{"formula": "trirutile magnesium tantalate", "case": "temperature: 300, mass of: Ta, mass: 121.8", "xc": "Boltzmann equation in the hybrid HSE06, with Ta's mass set to 121.8", "orientationally averaged κph at room temperature from the BTE with HSE06 force constants and an artificial mass for one element [W/(m·K)]": 6.95, "κL along the highest-κL direction with one element's mass modified (BTE, HSE06, 300 K) [W/(m·K)]": 7.18, "smallest principal value of the HSE06 BTE lattice thermal conductivity tensor at room temperature with the mass of one element artificially altered [W/(m·K)]": 6.50, "phonon thermal conductivity anisotropy (highest/lowest direction) at room temperature from the Boltzmann equation in HSE06, with mass substitution on one element": 1.10, "directionally averaged lattice thermal conductivity of the isotopically pure crystal at room temperature from the Boltzmann transport equation using HSE06, with an altered atomic mass for one element [W/(m·K)]": 6.97, "HSE06-BTE average phonon linewidth normalized by frequency at room temperature with mass substitution on one element [%]": 3.23}